First-principles data

- Br6Sn2Zn (C2/c, #15): r2SCAN+rVV10 electrons per atom (filled shells, Zn 3d) 10, band centre from the valence band top (filled shells, Zn 3d) -6.40 eV, electrons per atom (filled shells, Sn 5s) 1.9, band centre from the valence band top (filled shells, Sn 5s) -5.12 eV, electrons per atom (filled shells, Sn 5p) 1.5, electrons per atom (filled shells, Br 4p) 5.4